First-principles data

[r²SCAN+rVV10] Ag2SiF7 (C2/c): distance to the convex hull = 74 meV/atom, cohesive energy = 4.04 eV per atom, ρ_calc = 5.22 g/cm3
[r²SCAN+rVV10] SnNa₂K₃P₃ (Cmce): distance to the convex hull = 0.0 meV/atom, cohesive energy = 2.67 eV per atom, ρ_calc = 2.55 g/cm3, spin-orbit-corrected formation energy per atom = -0.544 eV per atom